Simulation summary

According to r2SCAN+rVV10, Tl3ThNp2Te6 (C2/m) has a Fermi-level density of states g(EF) in the presence of SOC of 0.36 per eV per atom.
At the HSE06 hybrid DFT level, CsKLi2Cd2O4 (Cm) shows a formation energy from the elements of -1.31 eV atom⁻¹.
According to DD-RSH-CAM, cubic Sc2O3 (Ia-3) has a computed bandgap of 7.24 eV. As measured, it has a band gap of 5.7 eV.
At the r2SCAN meta-GGA level, TbCr6Ge6 (Amm2) shows a formation energy from the elements of -0.19 eV atom⁻¹.
According to r2SCAN meta-GGA, the (101) surface of Mg2Cu6Si3 (Ibam) (remark: perhaps lowered by a distortion) has a surface energy per unit area of 0.77 J m⁻².
At the PET-OMAD-S (machine-learned potential) level, NbPtS2TeSe (P1) (ordered P1 structure with 60% unlike-atom pairs) (remark: doubtful: it includes the strain energy of another functional's geometry) shows a formation energy from the elements of -0.59 eV atom⁻¹.
At the r2SCAN meta-GGA level, Ni (Fm-3m) shows an average linear thermal expansion coefficient at 300 K of 10.9 10⁻⁶/K, a linear thermal expansivity α averaged over the range 300–1000 K of 11.7 10⁻⁶/K, a direction-averaged linear thermal expansivity at 300 K from a full quasi-harmonic calculation of 11.5 10⁻⁶/K, a thermal expansivity due to electrons of 0.1 10⁻⁶/K, a Gruneisen constant at 300 K of 1.87 and a (∂P/∂T)_V at 300 K of 7.0 MPa/K. Experiment gives it a linear thermal expansion coefficient of 13.4 10⁻⁶/K (fcc) and a Grüneisen parameter of 1.88 (fcc, 298 K, from expansion, compressibility and heat capacity).
At the r2SCAN meta-GGA level, HfMo2 on top of Ge(111) shows an interfacial energy of 0.38 J m⁻².
At the r2SCAN meta-GGA level, YbAuIn2 (Cmcm) shows a nearest-neighbour bond length d(Au–In) of 2.82 Å and a nearest-neighbour bond length d(Yb–Au) of 3.09 Å.
According to r2SCAN meta-GGA, the 119Sn Mössbauer spectrum of BaMn2Sn2 (I4/mmm) has a Sn isomer shift relative to CaSnO3 or SnO2 of 1.82 mm/s, a nuclear quadrupole splitting of Sn of -1.64 mm/s, a Sn-site Vzz of 19.8 ×10²¹ V/m² and a Sn-site field-gradient asymmetry parameter of 0.00.
According to r2SCAN+U, Ba3Zr2VO9 (C2/m) has an elastic constant C46 of -5.6 GPa.
At the HSE06 hybrid DFT level, the neutral Ga vacancy (site 1 of 3) in Ba2MgZn3Ga4 (P-4m2) (30-atom host supercell, chemical potentials taken from the elemental phases) (remark: doubtful: it includes the strain energy of another functional's geometry) shows an E_form of 0.94 eV.
According to DFT-LDA, Ru2Si (Fm-3m) (at 8 GPa) has a frequency of the lowest Γ-point optical mode (negative values denote imaginary frequencies) of 209.5 cm^-1.
According to r2SCAN meta-GGA, NbNi6Al (P-6m2) has an average volume of niobium atoms by Bader partitioning of 12.1 Å^3, an average volume of nickel atoms by Bader partitioning of 12.4 Å^3 and an average volume of aluminum atoms by Bader partitioning of 5.3 Å^3.
At the HSE06 hybrid DFT level, SrCuSi (P4/nmm) (using the SrIrSi cell parameters) shows a density of electronic states g(E) within roughly 0.2 eV on either side of the Fermi level of 0.326 states/eV per atom.
At the HSE06 hybrid DFT level, Al replacing Zn in Ag2ZnSnS4 (I-42m) shows a transition level ε(0/+) measured from the VBM of 1.32 eV and a transition level ε(0/+) measured down from the CBM of 0.02 eV.
According to r2SCAN meta-GGA, SrAuBi (P-6m2) has a frequency of the lowest Γ-point optical mode (negative values denote imaginary frequencies) of -25.33 cm^-1.
At the r2SCAN with HSE06 band edges level, Zn on Ba's site in Ba2ZnSi2O7 (C2/c) shows a no-phonon line energy for hole trapping by the defect in charge state -1 of 4.43 eV, a relaxation energy for hole capture in charge state -1 of 1.59 eV, a mean energy of the phonons coupled to hole capture by a centre of charge -1 of 43 meV, a classical energy barrier for hole capture by multiphonon emission at charge -1 of 1.27 eV, an emission peak energy for radiative hole capture in charge state -1 of 2.84 eV and a FWHM at 300 K of the luminescence from hole capture by a centre of charge -1 of 0.75 eV.
At the DFT (PBEsol) level, MgAg2HfSe4 (I-4) shows a B0 of 53 GPa.
According to HSE06+D3, a sheet of GaAlSe3 (Cmc21) (3 monolayers) has an average nearest-neighbor distance of 2.410 Å, a thickness between the outermost atoms of 26.73 Å and an average spacing between neighboring layers of 9.794 Å.
According to PET-MAD-S 1.6 (machine-learned potential), Na4BaSb2 (R-3m) has a VRH shear modulus G of 17.93 GPa, a Young's modulus E in the Hill approximation of 42.87 GPa, a C11 of 55.28 GPa, a C12 of 13.43 GPa, a C13 of 9.48 GPa and a C33 of 39.39 GPa.
According to r2SCAN+SOC, holes in brannerite-type CdV2O6 (C2/m) has a Seebeck coefficient at 900 K and a carrier concentration of 1e+18 cm⁻³ of 776 uV/K, a Seebeck coefficient at 900 K and a carrier concentration of 1e+19 cm⁻³ of 577 uV/K, a Seebeck coefficient at 900 K and a carrier concentration of 1e+20 cm⁻³ of 380 uV/K and a Seebeck coefficient at 900 K and a carrier concentration of 1e+21 cm⁻³ of 191 uV/K.
At the r2SCAN+SOC level, SrLaAgS3 (Pnma) shows a r2SCAN gap with SOC of 1.94 eV.
According to r2SCAN meta-GGA, the (100) Cu7GaSi2 surface (I4/mmm) (5.9 Å thin film) has an average nearest-neighbor distance of 2.363 Å, a z_max − z_min of the slab's atomic positions of 4.363 Å and a shortest interatomic distance of 2.319 Å.